DFT results

formula  space group  method  electrons outside the atoms per formula unit
Ba₄BiP  P4/mmm  r²SCAN+rVV10  0.11
La₃AuC  C2/m  r²SCAN  0.03
Sc₈CuSe₃  Pm  r²SCAN  0.23
Y6Mg2C  C2/m  r²SCAN  0.66
Sr₅Si₂Sb  I4/mcm  r²SCAN  0.34
PdBe₄Al  F-43m  r²SCAN  4.13
Sr6Te5  C2/m  r²SCAN+rVV10  0.84
Ca₉Bi₃N₂  P-3m1  r²SCAN+rVV10  0.94
Ca₈PdN₄  F-43m  r²SCAN  0.77
Ba2Mg5Zn12  R-3m  r²SCAN  0.04
CaMgAl  Amm2  r²SCAN  0.07
Sc₁₂Pd₆Bi  Im-3  r²SCAN  0.03
Ca₂Sb  I4/mmm  r²SCAN+rVV10  0.42
Ca4NS  P2/m  r²SCAN+rVV10  1.09
K6InS4  P63mc  r²SCAN+rVV10  0.24
Sr₅Ge₂P  I4/mcm  r²SCAN  0.34